DFT results

crystal  space group  system  functional  remark  S at carrier concentration 1e+18 cm⁻³ and T = 300 K [μV K⁻¹]  S at carrier concentration 1e+19 cm⁻³ and T = 300 K [μV K⁻¹]  S at carrier concentration 1e+20 cm⁻³ and T = 300 K [μV K⁻¹]  S at carrier concentration 1e+21 cm⁻³ and T = 300 K [μV K⁻¹]
rhombohedral Ga7S10  R32  p-type carriers  r²SCAN+SOC  The holes are so heavy that they may hop rather than move in bands, which the calculation assumes  715  516  316  104
triclinic CsSb2S4  P-1  n-type conduction  HSE06+SOC  -  -480  -285  -111  -18
trigonal Ba3Te2Se  P-3m1  n-type conduction  r²SCAN+SOC  -  -492  -297  -122  -30
monoclinic AgP2  P21/c  n-type conduction  HSE06+SOC  -  -436  -244  -96  -59
orthorhombic Na3Ca2TaO6  Fddd  p-type carriers  HSE06+SOC  -  754  556  359  172
α-MoGe2  -  p-type carriers  r²SCAN+SOC  The undoped crystal's own electrons and holes change the coefficient by 10 μV/K or more up to 10²¹ per cm³ at 300 K, up to 10²¹ at 600 K and up to 10²¹ at 900 K, and the second set's often at heavier doping and lower temperature too. Those values, of which some even have their sign reversed, hang on the overlap, and on giving electrons and holes the same relaxation time  3  3  6  22
MgNiF6  R-3  electrons  r²SCAN+U+SOC  The electrons are so heavy that they may hop rather than move in bands, which the calculation assumes  -830  -632  -434  -237
AuInS  P21/c  electrons  HSE06+SOC  -  -515  -318  -136  -39